Within SevenNet-0 (machine-learned potential), SrPb<sub>2</sub>F<sub>6</sub> (P-3m1) is found to have a unit cell volume (9 atoms) of 158.1 Å³. MgCo<sub>2</sub>AsP (Fmm2) was studied in MACE-MPA-0 (machine-learned potential), where its unit cell volume (Z = 4) equals 278.5 Å³. In<sub>2</sub>PAs (P-4m2) was studied in PBE+rVV10L, where its unit cell volume equals 110.4 Å³, its number of formula units Z equals 1 and its volume per atom equals 27.59 Å³. In<sub>3</sub>Ga<sub>4</sub>AlSb<sub>8</sub> (Pm) was studied in PBE, where its unit cell volume equals 517.9 Å³, its number of formula units Z equals 1 and its volume per atom equals 32.37 Å³. Within r²SCAN, TiMoGa<sub>2</sub>Ge<sub>2</sub> (P-1) is found to have a unit cell volume of 185.2 Å³, a number of atoms in the cell of 12 and a volume per atom of 15.43 Å³. BaFeTaO<sub>5</sub> (P-1) was studied in r²SCAN+U, where its unit cell volume (16 atoms) equals 218.4 Å³. Within r²SCAN, ThRhH<sub>5</sub> (P2<sub>1</sub>) is found to have a unit cell volume of 133.6 Å³ and a number of formula units Z of 2. rocksalt MgTe was studied in WC, where its unit cell volume (Z = 4) equals 207.1 Å³. InPS<sub>4</sub> (I-4) was studied in r²SCAN, where its unit cell volume (Z = 2) equals 299.4 Å³ and its volume per atom equals 24.95 Å³. ZrWO<sub>5</sub> (P4/nmm) was studied in r²SCAN+rVV10, where its unit cell volume (14 atoms) equals 196.4 Å³ and its volume per atom equals 14.03 Å³. B4P2AsSb (Amm2) was studied in PBEsol, where its unit cell volume (Z = 2) equals 216.1 Å³ and its volume per atom equals 13.50 Å³. Within r²SCAN, Lu<sub>3</sub>C<sub>2</sub> (P-3m1) is found to have a unit cell volume of 94.83 Å³, a number of formula units Z of 1 and a volume per atom of 18.97 Å³.